Calculated properties

Formula & Symmetry & Theory & Remark & Result \\
\hline
Bi2O9S2 & P-1 & DFT (r2SCAN) & - & average QTAIM charge of Bi 2.14 e; average QTAIM charge of S 4.07 e; average QTAIM charge of O -1.38 e \\
yttrium copper germanide (Y3Cu4Ge2) & P-62m & DFT (r2SCAN) & - & EFG V_zz (Y) 4.18 ×10²¹ V/m²; quadrupole asymmetry parameter for yttrium 0.72; EFG V_zz (Ge) -10.8 ×10²¹ V/m²; quadrupole asymmetry parameter for germanium 0.00; magnitude of the Ge quadrupole coupling constant 51.1 MHz; highest zero-field quadrupole resonance frequency of the Ge nuclei 8.51 MHz \\
SnZnAsP & R3m & r2SCAN with spin–orbit coupling & The undoped crystal's own electrons and holes change the coefficient by 10 μV/K or more up to 10¹⁹ per cm³ at 600 K and up to 10¹⁹ at 900 K, and the second set's often at heavier doping and lower temperature too. Those values, of which some even have their sign reversed, hang on the gap, and on giving electrons and holes the same relaxation time. r2SCAN usually makes a gap too narrow. HSE06 gives these bands a gap of 0.57 eV & intrinsic a-axis conductivity per unit relaxation time (σ_a/τ) at T = 300 K 0.016 ×10¹⁸ per Ω m s; intrinsic a-axis conductivity per unit relaxation time (σ_a/τ) at T = 600 K 0.38 ×10¹⁸ per Ω m s; intrinsic a-axis conductivity per unit relaxation time (σ_a/τ) at T = 900 K 1.6 ×10¹⁸ per Ω m s; intrinsic σ/τ along c at 300 K 0.0092 ×10¹⁸ per Ω m s; intrinsic σ/τ along c at 600 K 0.24 ×10¹⁸ per Ω m s; intrinsic σ/τ along c at 900 K 1.1 ×10¹⁸ per Ω m s \\
iridium palladium germanide (IrPdGe2) & P2_1/m & DFT (r2SCAN) & - & unscreened Drude plasma energy 3.83 eV; minimum Drude plasma frequency over polarization directions 2.82 eV; energy of the lowest plasmon mode 19.38 eV; fraction of incident sunlight absorbed by an opaque specimen 49 %; daylight transmittance of a 10 nm film 26 %; energy width ΔE of the hyperbolic window 0.00 eV \\
V2PO4F & I4_1/amd & r2SCAN+U & - & net spin moment 0.00 μB per atom \\
HgAg2SiSe3S & Cm & G0W0 from r2SCAN (with r2SCAN's spin-orbit coupling added) & - & calculated smallest direct gap from G0W0 with spin-orbit coupling 1.33 eV; calculated minimum direct gap minus fundamental gap from G0W0 with spin-orbit coupling 0.05 eV \\
potassium lithium scandium bromide (K2LiScBr6) & I4/m & DFT (r2SCAN) & - & atomic volume 29.7 Å³ per atom \\
potassium technetium oxide (KTcO3) & P2_1/m & DFT-PBEsol & - & cell parameter a 5.961 Å; b 5.396 Å; unit-cell edge length c 7.036 Å; ρ 2.933 g/cm³; mean NN distance 1.984 Å; cell angle beta (conventional cell) 112.2 deg \\